{"formula": "intermetallic YRuAu", "sg": "Imma", "xc": "r²SCAN", "near-Fermi-level density of states (DOS, window half-width ≈ 0.2 eV) [states/eV per atom]": 0.733}
{"formula": "intermetallic MnIr4", "sg": "I4/m", "xc": "HSE", "remark": "not the ground state", "near-Fermi-level density of states (DOS, window half-width ≈ 0.2 eV) [states/eV per atom]": 0.574, "degree of spin polarisation around EF [%]": 20.70, "maximum spin magnetic moment on a single atom [μ_B]": 4.093}